Calculated properties

* ZrOTe in P4/nmm, tetragonal: r2SCAN+D4 volume of the unit cell 121.1 Å³, number of formula units Z 2
* Y2PbC in P63/mmc: HISS volume of the conventional unit cell 182.0 Å³, number of formula units Z 2, volume per atom 22.75 Å³
* Pd5Tl in P-62m: r²SCAN volume of the unit cell 95.94 Å³, number of formula units Z 1, volume per atom 15.99 Å³
* Cs$_{2}$MnCrS$_{4}$ in C2, monoclinic: r2SCAN+rVV10 unit cell volume (Z = 2) 475.7 Å³, volume per atom 29.73 Å³
* Cu2Pt3 in P-3m1: SevenNet-0 (machine-learned potential) unit cell volume (Z = 1) 77.49 Å³, volume per atom 15.50 Å³
* Pd2AuNiSn4 in P-3m1: MACE-MPA-0 (machine-learned potential) cell volume V (Z = 1) 165.1 Å³
* B19 TiPt: GGA-PBE volume of the unit cell 62.81 Å³, number of atoms in the cell 4
* C22F14 in C2/m: r2SCAN+rVV10 unit cell volume 848.9 Å³, number of formula units Z 2, volume per atom 11.79 Å³
* Ag$_{2}$GaBS$_{4}$ in I$\bar{4}$, tetragonal: r²SCAN cell volume V (Z = 2) 300.4 Å³
* VPd$_{3}$Se$_{4}$ in P$\bar{4}$3m, cubic: vdW-DF-cx unit cell volume (8 atoms) 190.0 Å³, volume per atom 23.75 Å³
* GaN (gallium mononitride) in P4$_{2}$/mnm, tetragonal: r²SCAN unit cell volume (8 atoms) 95.68 Å³, volume per atom 11.96 Å³
* Sm$_{6}$OsO$_{12}$ in R$\bar{3}$, rhombohedral: r²SCAN cell volume V (hexagonal axes, 57 atoms) 828.8 Å³